{"compound": "Cd2GeSe4", "space_group": "I-4", "method": "r2SCAN+rVV10", "formation energy [eV atom⁻¹]": -0.6}
{"compound": "triclinic C14H4Br10", "space_group": "P-1, #2", "method": "r2SCAN+rVV10", "formation energy [eV atom⁻¹]": 0.1}